Simulation summary

GFN1-xTB (tight binding) predicts that SnSi (Cm) has a unit cell volume of 322.9 Å³ and a number of formula units Z of 6.